When PtBa₄ [No. 10] is calculated with r²SCAN+rVV10, the net spin moment (with spin-orbit coupling) is 0.40 μB per formula unit.